DFT results

Y₆Pt₂AsSe₃ (space group C2/m) was studied in r²SCAN, where its main component V_zz of the EFG tensor at As equals 1.80 ×10²¹ V/m², its asymmetry parameter η of the As EFG tensor equals 0.76, its size of the As NMR quadrupolar coupling C_Q equals 13.5 MHz and its maximum arsenic nuclear quadrupole resonance (NQR) frequency equals 7.38 MHz.
CoNi₂ (space group Immm) was studied in r²SCAN, where its phonon cutoff frequency equals 300 cm^-1, its mean vibrational frequency equals 211 cm^-1, its first-moment Debye temperature equals 404 K, its maximum phonon gap equals 0 cm^-1, its energy of zero-point lattice vibrations equals 39.2 meV atom⁻¹ and its c_v at 298 K equals 0.388 J/g·K.